Simulation summary

Calculations on the praseodymium neptunium oxide Pr$_{2}$NpO$_{6}$ (Pnnm, No. 58) with r²SCAN shifted to the HSE06 gap yield a long-wavelength refractive index of 1.89, an ε$_{inf}$ of 3.58, an optical constant n at 589 nm of 1.93, a Δn(λ → ∞) of 0.097, a birefringence at a wavelength of 589 nm of 0.102 and an Abbe number V$_{d}$ of 36.